1. AsNbO4 (P-1): r2SCAN+rVV10 unit cell volume 162.6 Å³, number of formula units Z 2